Crystal & Method & Crystal density [g/cm³] & Decomposition energy ΔE$_d$ (compound minus competing phases) [meV/atom] & E$_{coh}$ [eV/atom] & measured \\
\hline
Ge & r2SCAN+rVV10 & 5.34 & 0 & 4.06 & density = 5.32 g/cm³ (fcc, 293 K), cohesive energy = 376.6 kJ/mol, or 3.903 eV per atom (enthalpy of atomisation) \\